First-principles data

[a photovoltaic cell's simulation (drift-diffusion, with HSE06's gap and AMSET on r2SCAN's bands)] chalcopyrite MgSiAs2: PV cell efficiency (lamp illumination) = 3.1 %, fill factor under lamp illumination = 71 %, short-circuit responsivity under the lamp spectrum = 65 mA/W, open-circuit voltage under lamp illumination = 0.67 V